WTa5Ag2 (P-4m2)
functional: MACE-MPA-0 (machine-learned potential)
G_Hill: 59.96 GPa
aggregate Young's modulus Y (VRH): 160.2 GPa
C11: 272.7 GPa
C12: 97.70 GPa
C13: 106.3 GPa
C33: 303.8 GPa

tetragonal Co1 Ru1 Sn4 (I422, #97)
functional: DFT (r2SCAN)
computed band gap with SOC: 0.00 eV

hexagonal B1 Rh4 Sr1 (P6/mmm, #191)
functional: DFT (r2SCAN)
unscreened plasma energy of the conduction electrons: 3.82 eV
minimum unscreened plasma energy over polarizations: 3.75 eV
Q_LSP (−ε′/ε″) at 633 nm: 0.29
solar absorptivity of the opaque material: 35 %
visible light transmission (VLT) through a 10 nm film: 20 %
hyperbolic spectral bandwidth Δ(ħω): 0.00 eV

hexagonal B4 Cr1 Mg1 (P6/mmm, #191)
functional: DFT (r2SCAN)
slope of ln(magnetic moment) vs. ln(volume): 1.57
bulk modulus under hydrostatic loading: 170 GPa

tetragonal La3 Mn4 Si4 Y1 (P4mm, #99)
functional: DFT (r2SCAN)
shear modulus μ: 46 GPa
modulus of elasticity: 112 GPa

monoclinic Ag2 Ca1 S4 U1 (Cm, #8)
functional: r2SCAN shifted to the HSE06 gap
zero-frequency electronic refractive index: 2.65
electronic dielectric constant: 7.02
refractive index n (λ = 589 nm): 2.73
static electronic birefringence: 0.132
birefringence (λ = 589 nm): 0.371
optical absorption edge at 1 μm⁻¹ (direct transitions only): 1.68 eV

Zr(0001)/O-ended PdCoO2(0001) (delafossite type) interface
functional: r2SCAN+rVV10
remark: this method failed its lab check
interface separation energy: 5.98 J m-2
effective work of adhesion min(W_sep, 2γ_metal): 3.90 J m-2
equilibrium contact angle: 0 deg

tetragonal Cu1 Fe1 Ga2 Hf2 Ir2 (P-4m2, #115)
functional: r2SCAN with spin–orbit coupling
orbital moment μ_L of Fe for spins parallel to the a axis: 0.070 Bohr magnetons

monoclinic Bi1 In3 S4 (Cc, #9), tin atom occupying an indium lattice site, 4a site (0.03, 0.39, 0.78), most favorable growth conditions for the defect
functional: r2SCAN+rVV10 with HSE06 band edges
charge-state +1 formation energy (E_F at the VB maximum): -0.82 eV
charge-state 0 formation energy (E_F at the VB maximum): 0.37 eV

hexagonal Ir1 Li1 (P-6m2, #187)
functional: DFT (r2SCAN)
first-neighbor distance r(Ir–Ir): 2.65 Å
first-neighbor distance r(Li–Li): 2.65 Å

C15H12BrNO2S (P-1)
functional: r2SCAN+rVV10
energy above the convex hull: 233 meV/atom
cohesive energy: 5.08 eV atom⁻¹
calculated density: 1.73 g cm⁻³

cubic K1 O6 Pb1 Ta2 (Fm-3m, #225)
functional: hybrid DFT (HSE06)
density of states within about 0.2 eV of the Fermi energy: 0.184 states/eV per atom

monoclinic ordered Ba0.25Sr0.5Ca0.25Se (P2/m, #10), -2% uniaxial deformation along [100]
functional: hybrid DFT (HSE06)
volume: 31 Å3/atom

La5SbSe4 (Immm)
functional: r2SCAN+rVV10
lightness (L*): 53
redness (a*): -7
yellowness (b*): 2
CIELAB chroma C*: 7

rhombohedral Ag1 Pd1 Pt2 Sc4 (R-3m, #166)
functional: r2SCAN+D3(BJ)-ATM
density of states within about 0.4 eV of the Fermi energy: 0.634 states/eV per atom

orthorhombic As1 Pd6 Sr2 Te1 (Pmmn, #59)
functional: DFT (r2SCAN)
magnitude of the As quadrupole coupling constant: 22.5 MHz
frequency of the uppermost As NQR line: 12.7 MHz
V_zz(Te): 11.8 ×10²¹ V/m²
η of the EFG at Te: 0.93

hexagonal Ag1 Au6 Sn1 (P-6m2, #187)
functional: DFT (r2SCAN)
per-atom electron population of the occupied Sn(5p) states: 2.9
centroid of the occupied Sn 5p PDOS (E_F = 0): -4.46 eV

CoP2 (P21/c)
functional: DFT (r2SCAN)
lattice thermal conductivity along the a axis at 300 K from the Boltzmann transport equation with r2SCAN: 53.69 W/m-K
κ_L along b at 300 K (r2SCAN, phonon BTE): 64.72 W/m-K
lattice contribution to the c-axis thermal conductivity at 300 K from Boltzmann transport theory at the r2SCAN level: 59.50 W/m-K
Λ_50 at 300 K (phonon BTE, r2SCAN): 78.3 nm
isotropic average of the lattice thermal conductivity tensor at 300 K without isotopic disorder (phonon Boltzmann equation, r2SCAN meta-GGA): 57.25 W/m-K
four-phonon scattering fraction for heat-carrying modes at 300 K from the Boltzmann transport equation with r2SCAN: 3.9 %

orthorhombic Au6 Zn5 (Immm, #71)
functional: DFT (r2SCAN)
interband part of Im ε(ω) at a photon energy of 0.5 eV: 97
interband part of Im ε(ω) at a photon energy of 0.75 eV: 62
interband part of Im ε(ω) at a photon energy of 1 eV: 41
interband part of Im ε(ω) at a photon energy of 1.25 eV: 22
interband part of Im ε(ω) at a photon energy of 1.5 eV: 13
interband part of Im ε(ω) at a photon energy of 2 eV: 7.5

monoclinic F6 Pt1 S1 Ti1 (C2, #5)
functional: r2SCAN+U+rVV10
total magnetic moment per atom: 0.0 μ_B/atom

hexagonal Ca1 Sn1 Zn1 (P6_3/mmc, #194)
functional: DFT (r2SCAN)
mean interband ε″ (800–2500 nm): 16

tetragonal Nb3 Si2 (P4/mbm, #127), rhenium atom occupying a silicon lattice site, 1-in-12 replacement
functional: DFT (r2SCAN)
substitution energy: 2.4 eV

orthorhombic H2 Pa2 Te3 (Immm, #71)
functional: DFT (r2SCAN)
saturation magnetization: 0.15 T
degree of spin polarisation at the Fermi energy: 100 %

orthorhombic As2 Co1 Rh1 (Pmn2_1, #31)
functional: PET-OMat-S (machine-learned potential)
G_Hill: 60.09 GPa
aggregate Young's modulus Y (VRH): 158.8 GPa
highest Γ-point phonon frequency of the simulation cell: 283.9 cm⁻¹
RhAs–CoAs mixing energy (Pnma endmembers as reference): 38.21 meV/atom
ν_H: 0.322
longitudinal acoustic velocity (polycrystalline average): 5.116 km s⁻¹